DFT results

HSE06 + spin-orbit coupling gives negative charge carriers (e⁻) in MgIn2Te4 (I-4) a maximum power factor per unit relaxation time (PF/τ) for Seebeck magnitudes ≥ 100 μV/K at 300 K of 2.1 ×10¹⁰ W/(m K² s) and a maximum power factor per unit relaxation time (PF/τ) for Seebeck magnitudes ≥ 100 μV/K at 600 K of 31 ×10¹⁰ W/(m K² s).
HSE06 + spin-orbit coupling predicts that negative charge carriers (e⁻) in InSb2Se (C2/m) has a maximum power factor per unit relaxation time (PF/τ) at 300 K of 9.7 ×10¹⁰ W/(m K² s), a maximum power factor per unit relaxation time (PF/τ) at 600 K of 23 ×10¹⁰ W/(m K² s) and a maximum power factor per unit relaxation time (PF/τ) at 900 K of 37 ×10¹⁰ W/(m K² s).
r2SCAN + spin-orbit coupling gives negative charge carriers (e⁻) in ordered CdTe0.5Se0.5 (I-42d) a maximum power factor per unit relaxation time (PF/τ) at 300 K of 1.2 ×10¹⁰ W/(m K² s), a maximum power factor per unit relaxation time (PF/τ) at 600 K of 3.2 ×10¹⁰ W/(m K² s) and a maximum power factor per unit relaxation time (PF/τ) at 900 K of 5.8 ×10¹⁰ W/(m K² s).
HSE06 + spin-orbit coupling predicts that hole carriers in Bi2MgS4 (C2/m) has a maximum power factor per unit relaxation time (PF/τ) at 300 K of 8.0 ×10¹⁰ W/(m K² s), a maximum power factor per unit relaxation time (PF/τ) at 600 K of 14 ×10¹⁰ W/(m K² s) and a maximum power factor per unit relaxation time (PF/τ) at 900 K of 21 ×10¹⁰ W/(m K² s).